monoclinic GeS10Sc2Zr3 (C2/m)
functional: r²SCAN
conventional cell volume (Z = 2): 741.8 Å³

monoclinic Cl6MnV (C2)
functional: r2SCAN+U
conventional cell volume: 401.8 Å³
number of atoms in the cell: 16
volume per atom: 25.11 Å³

tetragonal Cu2Sc (I4/mmm)
functional: LAK
conventional cell volume: 93.66 Å³
number of atoms in the cell: 6

trigonal SSe3W2 (P-3m1)
functional: PBE+D3(BJ)
conventional cell volume (12 atoms): 230.8 Å³
volume per atom: 19.23 Å³

rhombohedral KPSn (R3m)
functional: PBEsol+D3
conventional cell volume (hexagonal axes, Z = 3): 253.0 Å³

B2 CdSr
functional: r²SCAN
conventional cell volume (Z = 1): 66.28 Å³

monoclinic B5NbO10 (P21/c)
functional: r²SCAN
conventional cell volume (64 atoms): 835.8 Å³
volume per atom: 13.06 Å³

YAg3Sb2 (P-3m1)
functional: r²SCAN
conventional cell volume (6 atoms): 136.3 Å³
volume per atom: 22.71 Å³

tetragonal CuErO2 (I41/amd)
functional: HSE
conventional cell volume (Z = 4): 206.6 Å³

hexagonal AgCd2F12KLa2 (P-6)
functional: r²SCAN
conventional cell volume: 249.0 Å³
number of atoms in the cell: 18

V3C (Pnma)
functional: GGA-PBEsol
conventional cell volume (16 atoms): 170.7 Å³
volume per atom: 10.67 Å³

tetragonal GeSSnTe (I-4m2)
functional: r²SCAN
conventional cell volume: 417.0 Å³
number of formula units Z: 4
volume per atom: 26.06 Å³

tetragonal RhRuTaTi (P4mm)
functional: r²SCAN
conventional cell volume: 60.46 Å³
number of formula units Z: 1

rhombohedral Ba3Ga10Ni17 (R-3m)
functional: r²SCAN
conventional cell volume (hexagonal axes): 1390 Å³
number of formula units Z: 3

cubic Ga12Lu4Mn (Im-3m)
functional: GGA-PBE
conventional cell volume (34 atoms): 621.2 Å³

tetragonal IrTe3Y4 (I4/mmm)
functional: GGA-PBEsol
conventional cell volume (Z = 4): 856.1 Å³